Computed values

Formula & Symmetry & Method & Result \\
\hline
LuY₄In₃ & No. 162 & r2SCAN meta-GGA & unit-cell volume 461.6 Å³; number of formula units Z 2 \\
dipotassium oxide & No. 164 & HSE06+D3 & unit cell volume 64.65 Å³; number of atoms in the cell 3; volume per atom 21.55 Å³ \\
RuAl2 & Pnma & DFT-LDA & unit cell volume (12 atoms) 162.0 Å³ \\
Pd₄CuSb & No. 12 & r2SCAN meta-GGA & unit-cell volume (Z = 2) 183.4 Å³ \\
B1 silicon carbide & - & DFT (PBE) & unit cell volume (8 atoms) 66.30 Å³ \\
Yb2H2BrCl & P4mm & DFT (PBEsol) & cell volume V 100.7 Å³; number of atoms in the cell 6 \\
Na2ThPuSe4 & P2/m & r²SCAN+rVV10 & cell volume 213.1 Å³; number of formula units Z 1 \\
LaV₂Al₂₀ & No. 227 & r²SCAN0 & volume of the unit cell (184 atoms) 3010 Å³; volume per atom 16.36 Å³ \\